Formula  Symmetry  Theory  Mean Fermi velocity [10⁵ m/s]
orthorhombic Zr3Mg  Pmm2, orthorhombic  r2SCAN+SOC  1.979